Simulation summary

Task: estimate the AMSET without the carriers' screening of phonons (r2SCAN's bands fitted to HSE06's, with spin-orbit coupling) result for Cd₄ZnSe₅ (space group R3m).
Answer: share of polar phonons in the pure crystal's scattering of electrons at 300 K 96 %, ratio of the best axis's peak power factor with electrons at 300 K by AMSET to the worst axis's at that doping 1.0, peak power factor with electrons at 300 K by AMSET along the best axis 2.8 μW/(cm K²), conductivity with 10¹⁹ electrons per cm³ at 300 K by AMSET 355 S/cm and mobility with 10¹⁹ electrons per cm³ at 300 K by AMSET 222 cm²/(V s)